At the r²SCAN with HSE06 band edges level, crystalline TiZrC$_2$/a-HfO$_2$, interfacial oxygen 4.5 nm⁻² (remark: a learned potential made the glass; doubtful) shows a Φ$_{Bp}$ of 4.484 eV.

According to r²SCAN with HSE06 band edges, Pb$_3$Ba/a-ZrO$_2$ (remark: a learned potential made the glass; doubtful) has a Φ$_{Bp}$ of 4.273 eV.

At the r²SCAN with HSE06 band edges level, CrMn/a-SiO$_2$ (remark: a learned potential made the glass; doubtful) shows a Φ$_{Bp}$ of 5.07 eV.

At the r²SCAN with HSE06 band edges level, HfLu/a-Al$_2$O$_3$ (remark: a learned potential made the glass; doubtful) shows a Φ$_{Bp}$ of 4.88 eV.

At the r²SCAN with HSE06 band edges level, Ta$_3$Be/a-HfO$_2$ (remark: a learned potential made the glass; doubtful) shows a Φ$_{Bp}$ of 4.123 eV.

According to r²SCAN with HSE06 band edges, Hf$_3$W/a-HfO$_2$ (remark: a learned potential made the glass; doubtful) has a Φ$_{Bp}$ of 4.513 eV.

According to r²SCAN with HSE06 band edges, Ni$_3$Sn/a-Al$_2$O$_3$ (remark: a learned potential made the glass; doubtful) has a Φ$_{Bp}$ of 4.007 eV.

At the r²SCAN with HSE06 band edges level, CaTa/a-Al$_2$O$_3$ (remark: a learned potential made the glass; doubtful) shows a Φ$_{Bp}$ of 5.122 eV.

At the r²SCAN with hybrid band edges level, the a-In$_{0.6}$Si$_{0.4}$O$_{1.7}$/4H-SiC insulator-semiconductor interface (remark: a learned potential made the glass) shows an E$_v$(semiconductor) - E$_v$(insulator) of 2.494 eV.

At the r²SCAN with hybrid band edges level, amorphous Tm0.9Mg0.1O1.45 on 4H-SiC (remark: a learned potential made the glass; 4f levels left out) shows an E$_v$(semiconductor) - E$_v$(insulator) of 2.578 eV.

At the r²SCAN with HSE06 band edges level, Re on amorphous HfO2 (remark: a learned potential made the glass; doubtful) shows a Φ$_{Bp}$ of 3.716 eV.

At the r²SCAN with HSE06 band edges level, Fe$_3$Tc/a-ZrO$_2$ (remark: a learned potential made the glass; doubtful) shows a Φ$_{Bp}$ of 3.55 eV.